Computed values

Crystal	Functional	Depth of absorption at 30.4 nm by TDDFT [nm]	Depth of absorption at 58.4 nm by TDDFT [nm]	Reflectance at 30.4 nm by TDDFT [%]	Reflectance at 58.4 nm by TDDFT [%]
spinel magnesium cobaltite	r2SCAN	11.9	6.3	1.49	12.2